Computed values

At the r²SCAN level, BaAu4Al4 (P4_2/nmc, tetragonal) shows an unscreened free-carrier plasma energy ħω_p of 4.53 eV, a lowest bare plasma energy over all polarisations of 3.44 eV, a lowest bulk plasmon energy of 10.47 eV, a quasi-static Q_LSPR (−ε1/ε2) at 633 nm of 0.49, a solar energy absorption of an opaque layer of 34 % and a daylight transmittance of a 10 nm film of 27 %. According to r²SCAN, Ca4Pt3Ag (R-3m, rhombohedral) has an unscreened free-carrier plasma energy ħω_p of 4.52 eV, a lowest bulk plasmon energy of 10.20 eV, a quasi-static Q_LSPR (−ε1/ε2) at 633 nm of 0.58, a solar energy absorption of an opaque layer of 36 %, a daylight transmittance of a 10 nm film of 32 % and a width of the hyperbolic region of 0.00 eV. According to r²SCAN, Ra2ScReO6 (Fm-3m, cubic) has an unscreened free-carrier plasma energy ħω_p of 1.70 eV, a lowest bulk plasmon energy of 0.88 eV, a width of the transparent region above the plasmon frequency of 0.22 eV, a solar energy absorption of an opaque layer of 76 %, a daylight transmittance of a 10 nm film of 96 % and a mean imaginary part of the interband dielectric function from 800 to 2500 nm of 3.3. At the r²SCAN level, Ag2Au (Cmcm, orthorhombic) shows an unscreened free-carrier plasma energy ħω_p of 8.02 eV, a lowest bare plasma energy over all polarisations of 7.93 eV, a quasi-static Q_LSPR (−ε1/ε2) at 633 nm of 4.0, a solar energy absorption of an opaque layer of 15 %, a daylight transmittance of a 10 nm film of 54 % and a width of the hyperbolic region of 0.00 eV. According to r²SCAN, InTaSe2 (P-6m2, hexagonal) has an unscreened free-carrier plasma energy ħω_p of 3.48 eV, a lowest bare plasma energy over all polarisations of 2.74 eV, a lowest bulk plasmon energy of 7.10 eV, a solar energy absorption of an opaque layer of 57 %, a daylight transmittance of a 10 nm film of 39 % and a width of the hyperbolic region of 0.06 eV. According to r²SCAN, ScNiSn2 (Cmcm, orthorhombic) has an unscreened free-carrier plasma energy ħω_p of 3.70 eV, a lowest bare plasma energy over all polarisations of 2.90 eV, a lowest bulk plasmon energy of 14.55 eV, a solar energy absorption of an opaque layer of 46 %, a daylight transmittance of a 10 nm film of 22 % and a width of the hyperbolic region of 0.00 eV. At the r²SCAN level, Sr2Pt3AuGa4 (P-4m2) shows an unscreened free-carrier plasma energy ħω_p of 4.71 eV, a lowest bare plasma energy over all polarisations of 3.34 eV, a lowest bulk plasmon energy of 12.24 eV, a quasi-static Q_LSPR (−ε1/ε2) at 633 nm of 0.65, a solar energy absorption of an opaque layer of 31 % and a daylight transmittance of a 10 nm film of 30 %. According to r²SCAN, PtCu7 (Fm-3m) has an unscreened free-carrier plasma energy ħω_p of 6.20 eV, a quasi-static Q_LSPR (−ε1/ε2) at 633 nm of 0.85, a solar energy absorption of an opaque layer of 27 %, a daylight transmittance of a 10 nm film of 27 % and a mean imaginary part of the interband dielectric function from 800 to 2500 nm of 48. According to r2SCAN+U, A-site-ordered perovskite YbCu3Mn4O12 has an unscreened free-carrier plasma energy ħω_p of 1.59 eV, a solar energy absorption of an opaque layer of 75 %, a daylight transmittance of a 10 nm film of 62 % and a mean imaginary part of the interband dielectric function from 800 to 2500 nm of 2.2. At the r²SCAN level, MgIrAgZn (F-43m, cubic) shows an unscreened free-carrier plasma energy ħω_p of 6.65 eV, a lowest bulk plasmon energy of 12.52 eV, a quasi-static Q_LSPR (−ε1/ε2) at 633 nm of 0.69, a solar energy absorption of an opaque layer of 30 %, a daylight transmittance of a 10 nm film of 33 % and a mean imaginary part of the interband dielectric function from 800 to 2500 nm of 28. According to r²SCAN, Ti6Bi2N (P-3m1, trigonal) has an unscreened free-carrier plasma energy ħω_p of 2.19 eV, a lowest bare plasma energy over all polarisations of 2.02 eV, a lowest bulk plasmon energy of 17.18 eV, a solar energy absorption of an opaque layer of 45 %, a daylight transmittance of a 10 nm film of 29 % and a width of the hyperbolic region of 0.00 eV. According to r²SCAN, Ra2CeIrO6 (Fm-3m, cubic) has an unscreened free-carrier plasma energy ħω_p of 1.83 eV, a lowest bulk plasmon energy of 0.71 eV, a width of the transparent region above the plasmon frequency of 0.46 eV, a solar energy absorption of an opaque layer of 80 %, a daylight transmittance of a 10 nm film of 78 % and a mean imaginary part of the interband dielectric function from 800 to 2500 nm of 1.3. According to r²SCAN, CuZn4 (Cm, monoclinic) has an unscreened free-carrier plasma energy ħω_p of 7.59 eV, a lowest bare plasma energy over all polarisations of 6.64 eV, a lowest bulk plasmon energy of 12.52 eV, a quasi-static Q_LSPR (−ε1/ε2) at 633 nm of 0.87, a solar energy absorption of an opaque layer of 26 % and a daylight transmittance of a 10 nm film of 23 %. According to r²SCAN, SrMgSn6 (Amm2, orthorhombic) has an unscreened free-carrier plasma energy ħω_p of 3.94 eV, a lowest bare plasma energy over all polarisations of 3.61 eV, a lowest bulk plasmon energy of 12.62 eV, a quasi-static Q_LSPR (−ε1/ε2) at 633 nm of 0.39, a solar energy absorption of an opaque layer of 30 % and a daylight transmittance of a 10 nm film of 15 %. According to r²SCAN, HfCoSi (Cmcm, orthorhombic) has an unscreened free-carrier plasma energy ħω_p of 4.14 eV, a lowest bare plasma energy over all polarisations of 2.62 eV, a lowest bulk plasmon energy of 19.75 eV, a quasi-static Q_LSPR (−ε1/ε2) at 633 nm of 0.01, a solar energy absorption of an opaque layer of 46 % and a daylight transmittance of a 10 nm film of 30 %. At the r²SCAN level, Zr5NbRu6 (Immm) shows an unscreened free-carrier plasma energy ħω_p of 4.45 eV, a lowest bare plasma energy over all polarisations of 4.33 eV, a lowest bulk plasmon energy of 11.69 eV, a solar energy absorption of an opaque layer of 44 %, a daylight transmittance of a 10 nm film of 19 % and a width of the hyperbolic region of 0.00 eV.